Crystal, Symmetry, Case, Method, Result
Rh4Zn3Sb, "I4/mmm, no. 139", -, HSE06 hybrid DFT, electronic density of states near the Fermi level (within about 0.2 eV) 0.133 states/eV per atom
La2Ti2HfZrPt4, "C222, no. 21", -, AM05, electronic density of states near the Fermi level (within about 0.2 eV) 0.770 states/eV per atom
V6NiBi2, "P-62m, no. 189", at the lattice parameters of Ti6NiBi2, DFT-LDA, electronic density of states near the Fermi level (within about 0.2 eV) 1.350 states/eV per atom; maximum local spin moment 0.000 μ_B
PtCu, "P4/mmm, no. 123", -, r2SCAN meta-GGA, electronic density of states near the Fermi level (within about 0.2 eV) 0.912 states/eV per atom; average band velocity magnitude at EF 4.020 10⁵ m/s; direction-averaged Drude plasma frequency 6.900 eV; basal-plane Drude plasma energy ħω_p 7.143 eV; intraband plasma energy for polarisation parallel to the c axis 6.388 eV; ρ0λ averaged over transport directions 6.952 10⁻¹⁶ Ω m²
BaCdSn, P63/mmc, -, HSE06 hybrid DFT, electronic density of states near the Fermi level (within about 0.2 eV) 0.105 states/eV per atom; shear modulus (VRH average) 25.83 GPa; E_VRH 61.76 GPa; C11 88.65 GPa; C12 21.96 GPa; C13 17.56 GPa
Au5Si3, "P4/mmm, no. 123", -, r2SCAN meta-GGA, electronic density of states near the Fermi level (within about 0.2 eV) 0.276 states/eV per atom
Ru3Mo3Al2, "R32, no. 155", -, DFT-LDA, electronic density of states near the Fermi level (within about 0.2 eV) 0.791 states/eV per atom
FePd6Sb, "P4/mmm, no. 123", ε_biax = +3% in the (001) plane, DFT-LDA, electronic density of states near the Fermi level (within about 0.2 eV) 0.839 states/eV per atom; spin polarization near the Fermi level -40.82 %; maximum local spin moment 3.209 μ_B; energy relative to the unstrained structure 13.95 meV/atom; mean in-plane stress (negative in compression) 4.797 GPa
Ba2AlO4, "I4/mmm, no. 139", -, r2SCAN+SOC, electronic density of states near the Fermi level (within about 0.2 eV) 1.023 states/eV per atom
hexagonal Co3N, -, "+1.6% biaxial strain in (10-10), no Poisson relaxation", r2SCAN meta-GGA, electronic density of states near the Fermi level (within about 0.2 eV) 0.964 states/eV per atom; spin polarization near the Fermi level -75.58 %; maximum local spin moment 1.358 μ_B
InGaSb2, "C222, no. 21", -, MS2, electronic density of states near the Fermi level (within about 0.2 eV) 0.384 states/eV per atom; average band velocity magnitude at EF 10.84 10⁵ m/s
Ca2AuCu3, "Cm, no. 8", -, r2SCAN+SOC, electronic density of states near the Fermi level (within about 0.2 eV) 0.365 states/eV per atom
FeNi5, "Cmmm, no. 65", -, DFT-LDA, electronic density of states near the Fermi level (within about 0.2 eV) 1.051 states/eV per atom; spin polarization near the Fermi level -67.60 %; maximum local spin moment 2.691 μ_B
Co7Pt, "Fmm2, no. 42", at the lattice parameters of Ru7Pt, DFT (PBEsol), electronic density of states near the Fermi level (within about 0.2 eV) 1.088 states/eV per atom; spin polarization near the Fermi level -69.70 %; maximum local spin moment 1.855 μ_B
CaRu2Sb2, "I4/mmm, no. 139", -, DFT (PBEsol), electronic density of states near the Fermi level (within about 0.2 eV) 0.366 states/eV per atom; shear modulus (VRH average) 40.72 GPa; E_VRH 107.9 GPa; C11 167.6 GPa; C12 81.97 GPa; C13 67.93 GPa
Zn2Si, "Fm-3m, no. 225", ε_biax = -2% in the (001) plane, r2SCAN meta-GGA, electronic density of states near the Fermi level (within about 0.2 eV) 0.191 states/eV per atom; average band velocity magnitude at EF 10.01 10⁵ m/s; energy relative to the unstrained structure 3.533 meV/atom; mean in-plane stress (negative in compression) -2.153 GPa
BaLaAl2Ge2, P-3m1, -, r2SCAN meta-GGA, electronic density of states near the Fermi level (within about 0.2 eV) 0.401 states/eV per atom
C54 TiGe2, -, -, HSE06 hybrid DFT, electronic density of states near the Fermi level (within about 0.2 eV) 0.272 states/eV per atom
CePtSi, "I4_1md, no. 109", pressurized to 3 GPa, OFR2, electronic density of states near the Fermi level (within about 0.2 eV) 1.556 states/eV per atom
Zr4InB2S, "P-6m2, no. 187", -, DFT (PBEsol), electronic density of states near the Fermi level (within about 0.2 eV) 0.494 states/eV per atom; shear modulus (VRH average) 76.51 GPa; E_VRH 189.9 GPa; C11 228.3 GPa; C12 78.52 GPa; C13 67.61 GPa
TaAu, "P4/nmm, no. 129", uniaxially strained by +1.2% along [100], r2SCAN meta-GGA, electronic density of states near the Fermi level (within about 0.2 eV) 0.701 states/eV per atom; average band velocity magnitude at EF 5.542 10⁵ m/s; energy relative to the unstrained structure 1.889 meV/atom; stress along the uniaxial loading direction (positive for tension) 2.353 GPa
ZrNiGe(11-20) surface, "P6_3mc, no. 186", 6.1 Å thick film, r2SCAN+rVV10, electronic density of states near the Fermi level (within about 0.2 eV) 1.054 states/eV per atom
MgCu2Zn4, "I4/mmm, no. 139", -, SCAN, electronic density of states near the Fermi level (within about 0.2 eV) 0.296 states/eV per atom
Nb2PtNiCu2Al2, "P-4m2, no. 115", -, vdW-DF, electronic density of states near the Fermi level (within about 0.2 eV) 0.603 states/eV per atom